Simulation summary

crystal; space group; theory; superconducting temperature by isotropic Eliashberg theory [K]
La₃HgO₂; #71; isotropic Eliashberg theory in r2SCAN; 0.9